non-crystalline In₀.₅₇Hf₀.₂₅Zn₀.₁₈O₁.₅₃₅ by r2SCAN+rVV10 (remark: a learned potential made the glass) => vibrational contribution to the entropy at room temperature 2.69 k_B per atom, zero-point vibrational energy (ZPVE) 61.1 meV atom⁻¹
non-crystalline Si₀.₅₈Zn₀.₃₃Sr₀.₀₉O₁.₅₈ by r2SCAN+rVV10 (remark: a learned potential made the glass) => vibrational contribution to the entropy at room temperature 2.14 k_B per atom, zero-point vibrational energy (ZPVE) 88.3 meV atom⁻¹
non-crystalline Ta₀.₆₄Si₀.₃₆O₂.₃₂ by r2SCAN+rVV10 (remark: a learned potential made the glass) => vibrational contribution to the entropy at room temperature 2.23 k_B per atom, zero-point vibrational energy (ZPVE) 82.5 meV atom⁻¹
a-Hf₀.₆Cu₀.₄ by DFT-r2SCAN (remark: a learned potential made the glass) => vibrational contribution to the entropy at room temperature 4.96 k_B per atom, zero-point vibrational energy (ZPVE) 23.3 meV atom⁻¹
non-crystalline Zr₀.₅₂Ba₀.₃₃Hf₀.₁₅O₁.₆₇ by r2SCAN+rVV10 (remark: a learned potential made the glass) => vibrational contribution to the entropy at room temperature 2.78 k_B per atom, zero-point vibrational energy (ZPVE) 59.8 meV atom⁻¹
a-B₂₅Fe₆₅Si₁₀ by DFT-r2SCAN (remark: a learned potential made the glass) => vibrational contribution to the entropy at room temperature 2.78 k_B per atom, zero-point vibrational energy (ZPVE) 54.3 meV atom⁻¹
amorphous Ga40In31Hf29 oxide by r2SCAN+rVV10 (remark: a learned potential made the glass) => vibrational contribution to the entropy at room temperature 2.51 k_B per atom, zero-point vibrational energy (ZPVE) 66.2 meV atom⁻¹
non-crystalline Sb₄₄Se₅₆ by r2SCAN+rVV10 (remark: a learned potential made the glass) => vibrational contribution to the entropy at room temperature 5.47 k_B per atom, zero-point vibrational energy (ZPVE) 21.3 meV atom⁻¹
amorphous Fe54Co20P17B9 by DFT-r2SCAN (remark: a learned potential made the glass) => vibrational contribution to the entropy at room temperature 3.22 k_B per atom, zero-point vibrational energy (ZPVE) 44.5 meV atom⁻¹
non-crystalline Y₀.₃₆Zr₀.₃₅La₀.₂₉O₁.₆₇₅ by r2SCAN+rVV10 (remark: a learned potential made the glass) => vibrational contribution to the entropy at room temperature 2.63 k_B per atom, zero-point vibrational energy (ZPVE) 59.1 meV atom⁻¹
amorphous Fe73B22Mo5 by DFT-r2SCAN (remark: a learned potential made the glass) => vibrational contribution to the entropy at room temperature 2.92 k_B per atom, zero-point vibrational energy (ZPVE) 50.7 meV atom⁻¹
non-crystalline HfSrYOxNy (Hf:Sr:Y = 52:39:9, O:N = 93:7) by r2SCAN+rVV10 (remark: a learned potential made the glass) => vibrational contribution to the entropy at room temperature 2.80 k_B per atom, zero-point vibrational energy (ZPVE) 59.1 meV atom⁻¹